DFT results

Task: estimate the PET-OMAD-S (machine-learned potential) result for AuSb<sub>3</sub>O<sub>6</sub> (space group #10) (P = 5 GPa).
Answer: mean atomic volume 14.0 Å³/atom

Task: estimate the r2SCAN meta-GGA result for Zr migration by the interstitial mechanism in GaP (zinc-blende, charge 0, unpaired electrons: 2).
Answer: migration energy E<sub>m</sub> for 3D transport 1.48 eV

Task: estimate the r2SCAN meta-GGA result for intermetallic Mg<sub>2</sub>ZrAu<sub>2</sub>Ga<sub>2</sub> (space group #166).
Answer: DOS near E<sub>F</sub> (about ±0.2 eV) 0.386 states/eV per atom

Task: estimate the r²SCAN + SOC result for hole transport in C<sub>2</sub>H<sub>4</sub>N<sub>8</sub>O<sub>2</sub>Rb<sub>2</sub> (space group #14) (remark: The holes are so heavy that they may hop rather than move in bands, which the calculation assumes).
Answer: Seebeck coefficient (1e+18 cm⁻³ doping, 900 K) 770 μV K⁻¹, Seebeck coefficient (1e+19 cm⁻³ doping, 900 K) 572 μV K⁻¹, Seebeck coefficient (1e+20 cm⁻³ doping, 900 K) 373 μV K⁻¹ and Seebeck coefficient (1e+21 cm⁻³ doping, 900 K) 166 μV K⁻¹

Task: estimate the DFT (PBEsol) result for thallium phosphide (space group #87) (P = 1 GPa).
Answer: mean atomic volume 24.5 Å³/atom

Q: What does r2SCAN meta-GGA give for zirconium palladium copper silicide (ZrPdCuSi<sub>2</sub>) (space group #119)?
A: The unscreened Drude plasma energy is 4.27 eV, the lowest volume plasmon energy E<sub>p</sub> is 17.81 eV, the total solar absorptance of an opaque surface is 45 %, the T<sub>lum</sub> (film thickness 10 nm) is 23 %, the hyperbolic bandwidth is 0.00 eV and the interband ε<sub>2</sub> averaged over 800–2500 nm is 29.

Task: estimate the r2SCAN meta-GGA result for intermetallic Ca<sub>2</sub>Pt<sub>4</sub>Zn<sub>5</sub> (space group #69).
Answer: heat of formation -0.69 eV atom⁻¹

Q: What does r2SCAN meta-GGA give for lanthanum zinc pentaborate (space group #14)?
A: The size of the Zn NMR quadrupolar coupling C<sub>Q</sub> is 18.4 MHz and the highest zero-field quadrupole resonance frequency of the Zn nuclei is 5.43 MHz.

Q: What does r²SCAN+D3(BJ) give for C14H12N2O4 (space group P-1)?
A: The heat of formation is -0.30 eV atom⁻¹.

Q: What does DFT (PBEsol) give for Sc5PdGa4 (space group P4/mmm)?
A: The calculated VBM–CBM gap is 0.00 eV.

Task: estimate the r2SCAN meta-GGA result for intermetallic Zr<sub>2</sub>Sn (space group #189).
Answer: shear modulus of elasticity 54 GPa and Young's modulus (Y) 140 GPa

Q: What does GW (G₀W₀@r²SCAN) give for Ag2Al2Te3Se (space group C2)?
A: The calculated VBM–CBM gap is 2.29 eV.